r²SCAN predicts that Y5Co2Pt in I4/mcm, #140 has a volume of 23.2 Å³ per atom. r²SCAN predicts that MgAu3In5 in C2/c, #15 has a volume of 23.1 Å³ per atom. HSE06 predicts that Er2O2S in P-3m1 has a volume of 15.8 Å³ per atom. r²SCAN gives PrMnSi in P4/nmm a volume of 21.4 Å³ per atom.